Task: estimate the HISS result for a nanosheet of Zr2TiS6.
Answer: ionization potential 7.3 eV